Computed values

LiBa4Sb3O12 (Im-3m) was studied in r2SCAN meta-GGA, where its K/G equals 1.49, its longitudinal sound velocity equals 5.83 km s⁻¹, its transverse sound velocity equals 3.47 km s⁻¹, its average speed of sound equals 3.84 km s⁻¹, its Debye temperature (Θ_D) equals 474 K and its theoretical minimum κ_L equals 1.2 W/m·K.
Within r2SCAN meta-GGA, trigonal Ga₄Zr₈CN₃ (P-3m1) (remark: metallic, and in good metals electrons carry most of the heat) is found to have a K/G of 1.54, a longitudinal sound velocity of 6.44 km s⁻¹, a transverse sound velocity of 3.79 km s⁻¹, an average speed of sound of 4.21 km s⁻¹, a Debye temperature (Θ_D) of 494 K and a theoretical minimum κ_L of 1.2 W/m·K.